First-principles data

CoPdZn6 (space group P4/mmm); r2SCAN; dNN(Co–Zn): 2.58 Å; NN Zn–Zn separation: 2.58 Å; dNN(Pd–Zn): 2.69 Å
Sr2Pt4ZnSn3 (space group P-4m2); r2SCAN; dNN(Pt–Sn): 2.63 Å; dNN(Pt–Zn): 2.64 Å; dNN(Sr–Pt): 3.49 Å
CaAuSn (space group Pnma); r2SCAN; dNN(Au–Sn): 2.74 Å; dNN(Ca–Au): 3.16 Å; dNN(Ca–Sn): 3.25 Å
Ag3Au4Ga (space group I4/mmm); r2SCAN; dNN(Ag–Au): 2.85 Å; dNN(Au–Ga): 2.85 Å
CaRuF5 (space group P21/c); r2SCAN; dNN(Ru–F): 1.94 Å; dNN(Ca–F): 2.21 Å
Mg4RhPt3 (space group I4/mmm); r2SCAN; dNN(Mg–Pt): 2.69 Å; dNN(Mg–Rh): 2.69 Å
Ba3NpO6 (space group C2/m); r2SCAN; dNN(Np–O): 2.07 Å; dNN(Ba–O): 2.60 Å
KGaF4 (space group Pnma); r2SCAN; dNN(Ga–F): 1.83 Å; dNN(K–F): 2.62 Å
SrAg3Au (space group Cmcm); r2SCAN; dNN(Ag–Au): 2.70 Å; NN Ag–Ag separation: 2.77 Å; dNN(Sr–Au): 3.25 Å
Ta3Cr8Ga (space group P3m1); r2SCAN; NN Cr–Cr separation: 2.36 Å; dNN(Ta–Cr): 2.80 Å; dNN(Cr–Ga): 2.82 Å
Cr2Pu5S12 (space group C2/m); r2SCAN; dNN(Cr–S): 2.36 Å; dNN(Pu–S): 2.64 Å
Ca2ScPt3Si4 (space group P-4m2); r2SCAN; dNN(Pt–Si): 2.43 Å; dNN(Sc–Si): 2.64 Å; dNN(Ca–Si): 3.14 Å